DFT results

r2SCAN predicts that silver tetrachloropalladate in Cmce, no. 64 has a magnetic moment of 0.00 μB/formula unit. PBEsol predicts that FeNi$_{2}$Pt intermetallic in P4/mmm, no. 123 has a total magnetic moment of 4.81 μB per formula unit. r2SCAN gives GdNiC$_{2}$ (gadolinium nickel carbide) in Amm2, no. 38 a magnetic moment per formula unit of 0.00 μB. AM05 predicts that Sc$_{2}$HfVO (scandium hafnium vanadium oxide) in P4/mmm, no. 123 (remark: not the ground state) has a total spin moment of 1.03 μB/formula unit. r2SCAN predicts that ZnAlAsS in Cc, no. 9 has a total magnetic moment per formula unit of 0.00 μB. r2SCAN gives PbGa$_{4}$O$_{7}$ (lead gallium oxide) in Pmn2$_{1}$, no. 31 a net moment of 0.00 μB/formula unit. r2SCAN+rVV10 gives LiBiHf$_{2}$S$_{6}$ (lithium bismuth hafnium sulfide) in C2/m, no. 12 a net magnetic moment of 0.00 μB per formula unit. r2SCAN gives CuGeAsSe in Pca2$_{1}$, no. 29 a total magnetic moment of 0.00 μB/formula unit. r2SCAN gives WMo2Re in Fm-3m a M$_{tot}$ per f.u. of 0.00 μ_B. PBEsol predicts that Hf5Ni7Cu5Al3 in R3m has a magnetic moment per formula unit of 0.00 μB. rMS-RPBEl gives CaCo3CuB in P6/mmm (remark: another spin order may be lower) a total magnetic moment of 2.69 μB per formula unit. r2SCAN gives Pd5InAl2 in I4/mmm a magnetic moment of 0.00 μB per formula unit. r2SCAN gives LaSn$_{3}$Si$_{3}$ (lanthanum tin silicide) in Pmma, no. 51 a magnetic moment of 0.00 μB/formula unit. r2SCAN gives K$_{2}$HfO$_{3}$ (potassium hafnium oxide) in P6$_{3}$/mcm, no. 193 a total spin moment of 0.00 μB per formula unit. LDA gives Ni$_{7}$Cu$_{2}$ intermetallic in P$\bar{3}$1m, no. 162 a net magnetic moment of 3.33 μB per formula unit. LDA+U predicts that InCrBF6 in P1 has a net magnetic moment of 4.00 μB per formula unit. HSE06+D3 gives aluminum monoselenide in R3m, no. 160 a magnetic moment of 0.00 μB per formula unit. r2SCAN predicts that Zn$_{3}$TiO$_{5}$ (zinc titanium oxide) in P$\bar{3}$c1, no. 165 has a net magnetic moment of 0.00 μB/formula unit. PBE predicts that Nb$_{9}$Fe$_{2}$Co$_{2}$Si (niobium iron cobalt silicide) in I4/mcm, no. 140 has a M$_{tot}$ per f.u. of 0.00 μ_B. PBE gives Li$_{4}$Tl$_{2}$BiSb (lithium thallium bismuth antimonide) in P4/mmm, no. 123 a magnetic moment per formula unit of 0.00 μB. r2SCAN predicts that BiFe3O6 in Cmcm (remark: another spin order may be lower) has a total magnetic moment of 5.0 μB/formula unit. r2SCAN+rVV10 predicts that Tl$_{2}$Cu$_{3}$AlSe$_{4}$ (thallium copper aluminum selenide) in P4$_{2}$/mcm, no. 132 has a magnetic moment of 0.00 μB per formula unit. HSE06+D3(BJ) gives TaV$_{2}$S$_{5}$Se in P3m1, no. 156 (remark: another spin order may be lower) a total magnetic moment of 2.84 μB per formula unit. r2SCAN predicts that ScPd$_{2}$Si$_{2}$ (scandium palladium silicide) in I4/mmm, no. 139 has a magnetic moment of 0.00 μB per formula unit.